Computed values

Within HSEsol, a (110)-oriented surface of tin manganese telluride (Sn2MnTe4) (C2/m) (11.7 Å slab) (remark: doubtful: it includes the strain energy of another functional's geometry) is found to have an E_surf of 0.4 J/m2.
K2ScSbTe4 (P2/m) was studied in vdW-DF2 (remark: doubtful: it includes the strain energy of another functional's geometry), where its heat of formation equals -0.9 eV per atom.
lithium hafnium nitride (Li2Hf3N4) (R-3m) was studied in DFT (r2SCAN), where its mass per unit volume equals 10.51 g/cm^3, its energy above the lowest-energy combination of other phases equals 40 meV atom⁻¹, its E_coh per atom equals 6.18 eV per atom and its DOS at the Fermi level equals 0.21 per eV per atom.
Zr4SnC2Sb (P-6m2) was studied in DFT (r2SCAN), where its electronic density of states N(EF) with SO coupling equals 0.49 per eV per atom.
Within DFT (r2SCAN), the neutral point defect V_S in calcium magnesium sulfide (CaMgS2) (R-3m) is found to have a vacancy-induced change in total magnetic moment of 0.00 μB.
RbGeVBr6 (P312) was studied in r2SCAN+U+rVV10, where its minimum V–Br interatomic distance equals 2.56 Å, its minimum Ge–Br interatomic distance equals 2.77 Å and its minimum Rb–Br interatomic distance equals 3.36 Å.
LaNiAs (I41md) was studied in DFT (r2SCAN), where its L* (CIELAB colour) equals 72, its CIELAB a* equals 0.00, its CIELAB b* equals 8 and its chroma (C*ab) equals 8.
the Ag-Co-Al compound Ag3CoAl4 (P4/mmm) was studied in DFT-PBEsol (remark: without LO-TO splitting), where its top zone-centre optical mode equals 357 cm-1.
Within r2SCAN with hybrid band edges, a-Y0.6Ge0.4O1.7 on a GaN substrate (remark: a learned potential made the glass; this method failed a lab check: barrier for electrons) is found to have a conduction band offset (barrier for electrons) of 1.305 eV.
Within DFT (r2SCAN), a (001)-oriented surface of barium germanide (Ba2Ge) (Pnma) (Ba-terminated, with Ge beneath) is found to have a work function φ of 1.9 eV.
Nb2VCo3 (P63/mmc) was studied in DFT (r2SCAN), where its principal EFG component Vzz at the Nb site equals 1.54 ×10²¹ V/m², its quadrupole asymmetry parameter for niobium equals 0.49, its magnitude of the Nb quadrupole coupling constant equals 11.9 MHz, its highest NQR transition frequency for Nb equals 1.95 MHz, its principal EFG component Vzz at the V site equals -2.56 ×10²¹ V/m² and its quadrupole asymmetry parameter for vanadium equals 0.38.
ZrNb3Fe8 (P-3m1) was studied in r2SCAN+DMFT at 600 K with a fixed double counting, paramagnetic, where its charge gap of the paramagnetic DMFT solution equals 0.0 eV, its largest DMFT instantaneous on-site magnetic moment (z component) equals 1.99 μB and its largest long-lived local moment of the paramagnet along a single axis from dynamical mean-field theory equals 0.84 μB.
strontium iron ruthenium oxide (Sr3Fe2RuO9) (P4/mmm) was studied in r2SCAN+U (remark: metallic, and in good metals electrons carry most of the heat), where its B/G ratio equals 1.73, its longitudinal wave speed cL equals 7.07 km s⁻¹, its transverse elastic wave velocity vt equals 4.04 km s⁻¹, its average sound speed v_avg equals 4.49 km s⁻¹, its Debye temperature equals 584 K and its κph,min equals 1.6 W m⁻¹ K⁻¹.
The 119Sn Mössbauer spectrum of In-Sn-Bi compound In5Sn2Bi (Pbam) was studied in DFT (r2SCAN), where its δ(Sn) relative to CaSnO3 or SnO2 equals 2.46 mm/s, its quadrupole splitting (QS) at the Sn site equals 0.51 mm/s, its principal EFG component Vzz at the Sn site equals -5.77 ×10²¹ V/m² and its quadrupole asymmetry parameter for tin equals 0.60.
Within a dielectric-dependent hybrid+SOC, β-Ga2O3/β-Al0.25In0.5Ga1.25O3 on β-Al0.25In0.25Ga1.5O3(010) (remark: this method failed a lab check: barrier for holes) is found to have a ΔEv (first layer relative to the second layer) of -0.110 eV.
Within DFT (r2SCAN), Li2MgO2 (P42/nmc) is found to have a volume of 10 Å³ per atom.
The point defect Ge_C (site 2 of 6) in tantalum titanium vanadium carbide (Ta3TiV2C6) (P3m1) (site fraction 1/24) was studied in DFT-PBEsol, where its density of states N(E) averaged over approximately EF ± 0.4 eV equals 0.389 states/eV per atom.
Within r2SCAN+rVV10, BaMgS2 (Cmcm) is found to have a splitting of the top two valence bands of 0.15 eV.
Within r2SCAN+U+rVV10, cobalt bromide (CoBr2) (P-3m1) (300 K) is found to have a grain-interior phonon thermal conductivity parallel to a at 100 nm grain size of 4.0 W m⁻¹ K⁻¹, an intragrain lattice thermal conductivity along b for a grain size of 100 nm of 4.0 W m⁻¹ K⁻¹ and a lattice thermal conductivity along the c axis within a single 100 nm grain of 0.51 W m⁻¹ K⁻¹.
Within DFT-PBEsol, the V-Co compound VCo3 (I4/mmm) is found to have a C12 of 196.9 GPa, a C13 of 180.2 GPa, a C33 of 319.6 GPa, a C44 of 175.1 GPa, a largest atomic spin magnetic moment of 0.969 μB and a VRH Poisson's ratio of 0.271.
Within DFT (r2SCAN), the Ca-Y-Rh compound Ca2YRh9 (R-3m) is found to have an ε1 at 633 nm of -13 and an absorptive part ε2 of the complex permittivity for 633 nm light of 27.
calcium zirconium oxide (Ca6ZrO8) (Fm-3m) was studied in hybrid DFT (HSE06), where its high-frequency dielectric constant equals 3.23, its refr. index equals 1.80, its optical anisotropy Δn equals 0.000, its reflectivity below the band gap equals 0.081 and its electronic polarizability equals 22.1 Å³ per formula unit.
calcium manganese tin oxide (CaMnSnO4) (Imma) (600 K) was studied in r2SCAN+U, where its ω at 50% κph accumulation equals 62 cm-1 and its ω at 90% κph accumulation equals 219 cm-1.
Within DFT (r2SCAN), nickel gold tin antimonide (Ni2AuSn2Sb2) (R-3m) is found to have a bulk elastic modulus of 98 GPa.
gadolinium nickel boride (Gd3Ni19B10) (C2/m) was studied in DFT (r2SCAN), where its volume equals 10 Å³ per atom.
Within r2SCAN+rVV10, PbZnInBr5 (C2/c) is found to have a heat of formation of -0.9 eV per atom.
the Mo-Ni compound Mo3Ni (Cmmm) was studied in DFT (r2SCAN), where its Mo 4d PDOS per atom integrated over occupied states equals 5.2, its molybdenum 4d band centre (filled states only, Fermi level at zero) equals -3.00 eV, its Ni 3d PDOS per atom integrated over occupied states equals 8.8 and its nickel 3d band centre (filled states only, Fermi level at zero) equals -2.23 eV.
the Pd-Cu-Zn compound PdCu3Zn (C2/m) was studied in DFT (r2SCAN), where its heat of formation equals -0.1 eV per atom.
Within DFT (r2SCAN), Sr6ScAl(BO3)6 (R-3) is found to have a modulus of rigidity of 55.0 GPa, an elastic modulus (E) of 139 GPa, a transverse contraction ratio of 0.27, a mass per unit volume of 4.19 g/cm^3, a K of 97.4 GPa and a universal elastic anisotropy index of 0.32.
Within hybrid DFT (HSE06), SrCr(AsO4)2 (C2/m) is found to have a high-frequency dielectric constant of 3.77, a refr. index of 1.94, an optical anisotropy Δn of 0.241, a reflectivity below the band gap of 0.102 and an electronic polarizability of 18.2 Å³ per formula unit.
Within r2SCAN+rVV10, amorphous Ge29S64Te7 (remark: a learned potential made the glass) is found to have a specific heat capacity in the harmonic approximation at 500 K of 0.472 J g⁻¹ K⁻¹ and a specific heat capacity in the harmonic approximation at 600 K of 0.478 J g⁻¹ K⁻¹.
the Mn-Fe-Ni compound Mn3FeNi2 (P4/mmm) ((110) biaxial strain, ε∥ = +3%, ε⊥ = 0) was studied in DFT (r2SCAN), where its ⟨dNN⟩ equals 2.523 Å, its d_min(Ni–first shell) equals 2.504 Å and its maximum first-shell bond length around nickel equals 3.057 Å.